{"compound": "LaCu2O4(001) slab", "space_group": "C2/m", "method": "r2SCAN", "surface formation energy [J m⁻²]": 0.7}
{"compound": "HfTaV2Ge2", "space_group": "P4mm", "system": "Ti substituting for Hf, 1 in 4", "method": "r2SCAN", "substitution energy [eV]": 0.2}
{"compound": "Lu2C", "space_group": "P-3m1", "method": "r2SCAN-L", "volume per atom [Å³/atom]": 21}
{"compound": "rutile SnO2", "system": "missing O atom complexed with a Zn-for-Sn substitution", "method": "r2SCAN", "ΔE relative to the closest pair (lowest found, q = 0, d = 3.61 Å) [eV]": 1.25, "ΔE relative to the closest pair (lowest found, q = 0, d = 3.81 Å) [eV]": 1.20, "ΔE relative to the closest pair (lowest found, q = 0, d = 4.26 Å) [eV]": 1.33, "ΔE relative to the closest pair (lowest found, q = 0, d = 4.67 Å) [eV]": 0.95, "ΔE relative to the closest pair (lowest found, q = 0, d = 4.83 Å) [eV]": 1.27}